First-principles data

[DFT (r2SCAN)] ZrZn2Si in P4/mmm: unit cell volume = 63.04 Å³, number of formula units Z = 1
[r²SCANh] cementite (Fe3C) in Pnma: unit cell volume (Z = 4) = 160.0 Å³, volume per atom = 10.00 Å³
[DFT (PBEsol)] Sc2SbSe in P4/mmm: unit cell volume = 89.08 Å³, number of atoms in the cell = 4
[PBE+U] Mg2RuMnO6 in P2_1/c: unit cell volume = 206.0 Å³, number of atoms in the cell = 20
[HSE06+D3] zirconium(II) chloride (ZrCl2) in P6_3/mmc: unit cell volume = 122.2 Å³, number of atoms in the cell = 6
[MACE-MPA-0 (machine-learned potential)] vacancy-ordered double perovskite rubidium hexachloroplatinate(IV): unit cell volume = 1113 Å³, number of atoms in the cell = 36
[r²SCAN+SOC] Cu5Hg2Al in I4/mmm: unit cell volume = 224.8 Å³, number of formula units Z = 2, volume per atom = 14.05 Å³
[DFT (r2SCAN)] Hf2Co3BeSi4 in P-4m2: unit cell volume = 129.9 Å³, number of atoms in the cell = 10, volume per atom = 12.99 Å³